First-principles data

Crystal; Symmetry; Theory; Remark; Heat of formation [eV/atom]; experiment
CaMg4Si2; P4_2/mnm; DFT (r2SCAN); -; -0.24; -
MnGa2Se4 (manganese selenogallate); I-4; r2SCAN+rVV10; -; -0.77; -
MgCo3B2; P6_422; DFT (r2SCAN); -; -0.20; -
B6O; R-3m; revPBE+D3; -; -0.67; -
La5Sc4Si4; I4/m; DFT (r2SCAN); -; -0.58; -
TaGa2Al; I4/mmm; DFT (r2SCAN); -; -0.23; -
LiAuThTe3; Cmcm; r2SCAN+rVV10; -; -1.00; -
Mn3S4; Fd-3m; DFT (r2SCAN); -; -0.94; -
Hf4N3; C2/m; DFT (r2SCAN); -; -1.63; -
Ca3Mg2Fe(CO3)6; P-1; r2SCAN+U; -; -2.30; -
LaMgPd2Zn; I-4m2; DFT (r2SCAN); -; -0.68; -
KCr5O8; C2/m; r2SCAN+U; -; -2.30; -
W2HfS5Te; P3m1; PET-OMat-S (machine-learned potential); doubtful: it includes the strain energy of another functional's geometry; -0.80; -
Rb3SnBr7; Cm; r2SCAN+rVV10; -; -1.42; -
calcium titanate-type magnesium aluminum oxide; -; DFT-LDA; -; -3.37; MgAl2O4 (spinel, Fd-3m): formation enthalpy -2299.9 kJ/mol
Na8CdSb2O10; P-1; DFT (r2SCAN); -; -1.71; -
Nb3Br8 (triniobium octabromide); R-3m; revPBE+D3; -; -0.89; -
Sr2MgAlN3; Cm; DFT (r2SCAN); -; -1.04; -
TaW2Se4Te2; P3m1; DFT-LDA; doubtful: it includes the strain energy of another functional's geometry; -0.44; -
Ga2Al3NAs4; R3m; DFT-LDA; doubtful: it includes the strain energy of another functional's geometry; -0.45; -
ScTiIrNi; F-43m; rev-vdW-DF2; doubtful: it includes the strain energy of another functional's geometry; -0.71; -
CaCuNiTe3; P1; DFT (r2SCAN); -; -0.65; -
WOsIr; I4_1/amd; DFT (PBEsol); -; -0.15; -
Cd4MnSe4Te; I-4; TM; doubtful: it includes the strain energy of another functional's geometry; -0.45; -